r²SCAN+rVV10 predicts that C<sub>3</sub>H<sub>7</sub>KN<sub>8</sub>O<sub>4</sub> [P-1, #2] has a hole density of states mass of 6.9 m_e, an effective density of valence states at 300 K of 4.5e+20 per cm³ and a distance to the next valence band of 0.16 eV.